* Ba3Sc4O9 in #148: HSE06 hybrid DFT cell volume V (hexagonal axes, Z = 3) 688.3 Å³
* Ca2CdO3 in #71: HSE06 hybrid DFT cell volume V 173.2 Å³, number of formula units Z 2
* Zr2Te in P63/mmc: PET-OMat-S (machine-learned potential) cell volume V (6 atoms) 146.8 Å³
* Cu4(SO4)Te in P21/c: r2SCAN+rVV10 cell volume V 533.2 Å³, number of atoms in the cell 40
* Al3As2P in #36: SevenNet-l3i5 (machine-learned potential) cell volume V (24 atoms) 539.5 Å³
* HfZr2Ge2 in #127: r2SCAN meta-GGA cell volume V (10 atoms) 192.6 Å³
* Rb2Au6SnSi in #160: TM cell volume V (hexagonal axes, 30 atoms) 741.2 Å³
* ZrPtGe in #189: r2SCAN meta-GGA cell volume V (Z = 3) 155.0 Å³, volume per atom 17.22 Å³
* Sr2NH in Fd-3m: r2SCAN meta-GGA cell volume V 1264 Å³, number of atoms in the cell 64
* CsBrF6 in R-3: DFT-LDA cell volume V (hexagonal axes, Z = 3) 357.4 Å³
* ordered W0.5Mo0.5O2 in #65: DFT (PBE) cell volume V 134.3 Å³, number of atoms in the cell 12, volume per atom 11.19 Å³
* Cs2AgBiI2Br4 in #139: PET-MAD-S 1.6 (machine-learned potential) cell volume V 782.7 Å³, number of formula units Z 2, volume per atom 39.14 Å³
* LiLuSTe in P3m1: LDA+SOC cell volume V 95.34 Å³, number of atoms in the cell 4, volume per atom 23.84 Å³
* Ta2O3I4 in #12: r2SCAN+D4 cell volume V 501.3 Å³, number of formula units Z 2
* Hf3Ir2PdZnIn2 in #38: DFT (PBEsol) cell volume V 317.0 Å³, number of atoms in the cell 18, volume per atom 17.61 Å³
* BaSrZr2O6 in #44: DFT (PBEsol) cell volume V (20 atoms) 283.5 Å³, volume per atom 14.18 Å³